Compound; Space group; Case; Method; Vibrational contribution to the free energy at 300 K by SCPH with an interatomic potential corrected to the r2SCAN level [meV per atom]; Vibrational entropy at 300 K from SCPH with an r2SCAN-corrected machine-learning potential [J/(mol K)]; Dynamical stabilization temperature (SCPH, r2SCAN-corrected potential) [K]; Anharmonicity score at 300 K for classical nuclei from SCPH with an r²SCAN-corrected ML potential
NaPrF₄; P3; temperature: 300; self-consistent phonons (a learned potential corrected by r2SCAN+rVV10, on DFT's structure as the potential relaxed it when warm); 9.0; 150.0; 0.0; 0.25